At the r²SCAN with HSE06 band edges level, the point defect W_i in scheelite CaWO4 (remark: further charges may be stable) shows a zero-phonon line (ZPL) for electron capture at q = +3 of 3.37 eV, a relaxation energy for electron capture in charge state +3 of 0.97 eV, an average phonon energy for electron capture in charge state +3 of 47 meV, a lower-bound Huang-Rhys factor for capture of an electron by the defect with charge +3 of 20.8 and a PL peak position for radiative electron capture by the +3 charge state of 2.40 eV.

At the r²SCAN+rVV10 level, monolayer SnSe contacted by Zr(0001) (remark: the sheet didn't stay whole) shows a Wad (unrelaxed) of 4.14 J m⁻², a contact work function of 4.36 eV and a change in vacuum level upon adsorption of the 2D material of 0.239 eV.